Ba2SrCaSe4 (space group Cmmm); HSE06 hybrid DFT; mean nearest-neighbour (NN) distance of strontium for a coordination number of 6: 3.254 Å